TaPd (P4/nmm) was studied in PBEsol+SOC, where its electronic DOS in a window of about ±0.2 eV centered on the Fermi energy equals 0.582 states/eV per atom and its ⟨vF⟩ equals 4.266 10⁵ m/s.
The (100) surface of CaNiCN (P4/nmm) (10.3 Å film) was studied in DFT (PBEsol), where its electronic DOS in a window of about ±0.2 eV centered on the Fermi energy equals 0.439 states/eV per atom.
Within DFT-LDA, AgIrSc₂ (#225) (in the unit cell of Sc₂IrCu) is found to have an electronic DOS in a window of about ±0.2 eV centered on the Fermi energy of 0.597 states/eV per atom and a ⟨vF⟩ of 4.857 10⁵ m/s.
tetragonal CuSrO₂ was studied in optPBE-vdW, where its electronic DOS in a window of about ±0.2 eV centered on the Fermi energy equals 0.189 states/eV per atom and its ⟨vF⟩ equals 6.516 10⁵ m/s.
a (11-20)-oriented Cu₇Ag₂ surface (#162) (4.6 Å thick film) was studied in HSE06 hybrid DFT, where its electronic DOS in a window of about ±0.2 eV centered on the Fermi energy equals 0.319 states/eV per atom.
Within optB88-vdW, the (001) surface of Ag7Al3 (P-1) (14.0 Å film) is found to have an electronic DOS in a window of about ±0.2 eV centered on the Fermi energy of 0.338 states/eV per atom.
Within r2SCAN meta-GGA, FePd6Ni2 (Fmmm) (+1.2% biaxial strain in the (001) plane) is found to have an electronic DOS in a window of about ±0.2 eV centered on the Fermi energy of 0.664 states/eV per atom, a spin polarisation near the Fermi level of -58.84 % and a highest spin moment of any atom of 3.429 μB.
Within DFT (PBEsol), IrLaAs (#109) (+2% (100) biaxial strain, out-of-plane dimension fixed) is found to have an electronic DOS in a window of about ±0.2 eV centered on the Fermi energy of 0.581 states/eV per atom, a strain-induced change in total energy of 15.41 meV per atom and a mean biaxial stress (tension positive) of 5.458 GPa.